{"compound": "TaPd2Cu", "space_group": "I4/mmm", "method": "HISS", "lowest zone-center optical phonon frequency (negative if imaginary) [cm⁻¹]": 142.2}
{"compound": "TmAu3", "space_group": "Pmmn", "method": "r2SCAN", "CIELAB lightness L*": 82, "redness (a*)": 0.00, "CIELAB yellow-blue coordinate b*": 12, "C* value in CIELAB color space": 12}
{"compound": "La2Ag3Al", "space_group": "Cm", "method": "r2SCAN", "modulus of rigidity [GPa]": 18.9, "modulus of elasticity in tension [GPa]": 51.5, "Poisson ratio (ν)": 0.36, "calculated density [g/cm^3]": 7.18, "B [GPa]": 61.3, "AU": 0.43}
{"compound": "TiN(100)/RuAl(110) junction, lattice match 3", "method": "r²SCAN+rVV10", "interfacial work of separation [J m-2]": 2.71, "shortest interatomic distance across the interface [angstrom]": 2.06, "contact potential difference (CPD) [eV]": -1.98}